Calculated properties

Formula & Symmetry & Case & Functional & Remark & Result \\
\hline
Sr$_{2}$TmTaO$_{6}$ & P2$_{1}$/c, no. 14 & - & r²SCAN & - & nearest neighbours (Ta–O) 1.99 Å; nearest neighbours (Tm–O) 2.20 Å; nearest neighbours (Sr–O) 2.52 Å \\
2H-BaMnO$_{3}$ (10$\bar{1}$0) & P6$_{3}$/mmc, no. 194 & Ba termination above O & r2SCAN+U & - & moment within spheres of topmost atoms (Mn) 2.52 μB \\
SiLaO$_{x}$N$_{y}$ glass (Si:La = 83:17, O:N = 53:47) & - & - & r2SCAN+rVV10 & a learned potential made the glass; this method failed its lab check; its conductivities tend to be low & Allen-Feldman thermal conductivity at 300 K 0.875 W/(m K); thermal diffusivity at 300 K 0.450 mm²/s \\
Al$_{6}$Ge$_{5}$ & R$\bar{3}$c, no. 167 & - & r²SCAN & - & strongest Raman line 213 cm-1; strongest Raman line percent of area 50; strongest Raman line efficiency 220000 ×10⁻⁹ per cm per sr; total Raman efficiency 430000 ×10⁻⁹ per cm per sr; mean electronic permittivity 27.41 \\